Simulation summary

Calculations on Li2TiF6 (P-31m) with r2SCAN meta-GGA yield a unit cell volume (Z = 1) of 90.45 Å³.
Calculations on Cd2ZnS2Se (Cmc21) with r2SCAN meta-GGA yield a volume of the unit cell (24 atoms) of 586.0 Å³.
Calculations on Na3InCl6 (R3) with r2SCAN+SOC yield a unit cell volume (hexagonal axes, Z = 3) of 748.2 Å³ and a volume per atom of 24.94 Å³.
With PET-OMat-S (machine-learned potential), we obtain for Ag2Ni3Zn (P4/mmm) a unit cell volume of 80.59 Å³, a number of formula units Z of 1 and a volume per atom of 13.43 Å³.
With r2SCAN+rVV10, we obtain for BaMgBiAs (Imm2) a volume of the conventional unit cell of 483.5 Å³ and a number of formula units Z of 4.
Calculations on La7ThTa7SiO32 (P1) with r2SCANh yield a unit cell volume of 637.0 Å³, a number of formula units Z of 1 and a volume per atom of 13.27 Å³.
With Stillinger-Weber (force field), we obtain for Cd4Hg2SSe5 (P3m1) a unit-cell volume of 328.0 Å³ and a number of formula units Z of 1.
With r2SCAN meta-GGA, we obtain for InTa(PO4)2 (C2/c) a volume of the unit cell (48 atoms) of 813.1 Å³ and a volume per atom of 16.94 Å³.
With r2SCAN meta-GGA, we obtain for Ti3CoNi2 (Immm) a cell volume (12 atoms) of 161.5 Å³.
With HSE06 hybrid DFT, we obtain for Mn5Si2Al (I4/mmm) (remark: doubtful: it relaxed to a cell whose proportions differ from the given one's by over 8%) a unit-cell volume (16 atoms) of 244.6 Å³.
Calculations on TiTc2Sb (Fm-3m) with r2SCAN meta-GGA yield a cell volume V (16 atoms) of 250.2 Å³ and a volume per atom of 15.64 Å³.
With SCAN+rVV10, we obtain for LiTa3O8 (Cm) a unit cell volume (24 atoms) of 315.5 Å³.